DFT results

[r2SCAN meta-GGA] Tm3PbB (Pm-3m): volume of the conventional unit cell (Z = 1) = 123.7 Å³
[GGA-PBE] BeSO4 (beryllium sulphate) (I-4): volume of the conventional unit cell = 147.7 Å³, number of atoms in the cell = 12